Simulation summary

When GeAlSbSe (P3m1) is calculated with SevenNet-l3i5+D3(BJ) (machine-learned potential), the unit cell volume is 108.7 Å³ and the number of atoms in the cell is 4.

We ran r2SCAN meta-GGA on AsO$_8$PTl$_6$ (P3, no. 143) and found that its unit cell volume (Z = 1) is 329.3 Å³.

When B$_5$GaMg$_2$Ti$_2$ (P$\bar{3}$m1, no. 164) is calculated with r2SCAN meta-GGA, the unit cell volume (20 atoms) is 225.2 Å³.

We ran r2SCAN meta-GGA on AgCr$_2$O$_8$Sc (I$\bar{4}$m2, no. 119) and found that its unit cell volume (24 atoms) is 295.9 Å³.

When AgKLiS$_4$Sb (P$\bar{4}$2$_1$m, no. 113) is calculated with r2SCAN+rVV10, the unit cell volume is 384.8 Å³ and the number of atoms in the cell is 16.

When ordered Hf$_{0.5}$Zr$_{0.5}$N (P$\bar{6}$m2, no. 187) is calculated with PET-OMat-S (machine-learned potential), the unit cell volume is 47.75 Å³ and the number of atoms in the cell is 4.

We ran PBE0 on AgCs$_2$S$_4$V (Fddd, no. 70) and found that its unit cell volume (64 atoms) is 2060 Å³ and its volume per atom is 32.19 Å³.

We ran DFT (PBEsol) on Sc2CuC2 (C2/m) and found that its unit cell volume (20 atoms) is 265.6 Å³.

When Ag$_3$Cu$_2$PdSn$_2$ (R3m, no. 160) is calculated with MACE-MPA-0 (machine-learned potential), the unit cell volume (hexagonal axes) is 415.7 Å³ and the number of atoms in the cell is 24.

We ran r2SCAN+rVV10 on Cl$_2$Hf$_2$N (R$\bar{3}$m, no. 166) and found that its unit cell volume (hexagonal axes, 15 atoms) is 252.3 Å³.

We ran r2SCAN+rVV10 on AgUVO6 (P21/c) and found that its unit cell volume (36 atoms) is 495.4 Å³.

We ran vdW-DF2 on Au$_3$Ru (Cmmm, no. 65) and found that its unit cell volume (Z = 2) is 153.5 Å³ and its volume per atom is 19.19 Å³.

When Al$_2$N$_4$OSiW (P3m1, no. 156) is calculated with r2SCAN meta-GGA, the unit cell volume is 94.77 Å³, the number of formula units Z is 1 and the volume per atom is 10.53 Å³.

We ran SevenNet-0 (machine-learned potential) on TaV2C2 (R-3m) and found that its unit cell volume (hexagonal axes) is 169.7 Å³ and its number of atoms in the cell is 15.

We ran PET-MAD-S 1.6+D3(BJ) (machine-learned potential) on Sr2CaF6 (P-3m1) and found that its unit cell volume is 136.5 Å³, its number of atoms in the cell is 9 and its volume per atom is 15.17 Å³.

We ran PBE+D3(BJ) on SSe$_2$ (C2, no. 5) (remark: doubtful) and found that its unit cell volume (6 atoms) is 143.1 Å³.

When HfTi2S5Se (P3m1) is calculated with HSE06+D3(BJ), the unit cell volume (9 atoms) is 173.5 Å³ and the volume per atom is 19.27 Å³.

When Au2AlBSe4 (I-4) is calculated with DFT (PBEsol), the unit cell volume is 337.6 Å³ and the number of atoms in the cell is 16.

When CuLuS$_2$ (P3m1, no. 156) is calculated with DFT (PBEsol), the unit cell volume is 75.11 Å³ and the number of atoms in the cell is 4.

We ran r2SCAN meta-GGA on BGaTa$_3$ (Cmcm, no. 63) and found that its unit cell volume (Z = 4) is 296.2 Å³.

When CaCl$_2$O$_6$ (C2/c, no. 15) is calculated with TM, the unit cell volume is 491.2 Å³ and the number of formula units Z is 4.

When Hf3TaCu4 (P4/mmm) is calculated with MACE-MPA-0 (machine-learned potential), the unit cell volume is 130.5 Å³, the number of formula units Z is 1 and the volume per atom is 16.32 Å³.

When Pt$_4$Sc$_5$Sn (P4/mmm, no. 123) is calculated with r2SCAN meta-GGA, the unit cell volume is 188.7 Å³ and the number of formula units Z is 1.

We ran r2SCAN+rVV10 on Cs$_2$Po$_6$Tl (I4/mmm, no. 139) and found that its unit cell volume is 801.0 Å³ and its number of formula units Z is 2.

We ran DFT (PBEsol) on BNa$_2$Pt$_2$ (P4/mbm, no. 127) and found that its unit cell volume (10 atoms) is 159.2 Å³.

When Cl$_3$Cs$_2$F$_2$Zn (Amm2, no. 38) is calculated with MS-B86bl, the unit cell volume (16 atoms) is 495.0 Å³.

When Co$_5$Ir (Amm2, no. 38) is calculated with DFT (PBE), the unit cell volume (12 atoms) is 138.9 Å³.

When Ir$_4$O$_{15}$Sr$_7$ (P2$_1$, no. 4) is calculated with r2SCAN meta-GGA, the unit cell volume is 723.3 Å³ and the number of formula units Z is 2.

We ran DFT (PBEsol) on InGaO3 (Cm) and found that its unit cell volume (20 atoms) is 298.4 Å³.

When CdCl$_4$Cu$_2$ (P$\bar{4}$2m, no. 111) is calculated with DFT-LDA, the unit cell volume (7 atoms) is 148.6 Å³.

When GeSi3O8 (Cmmm) is calculated with SevenNet-0 (machine-learned potential), the unit cell volume is 202.3 Å³ and the number of formula units Z is 2.

We ran MACE-MPA-0 (machine-learned potential) on Hf2CrZn (P4/mmm) and found that its unit cell volume is 70.26 Å³ and its number of formula units Z is 1.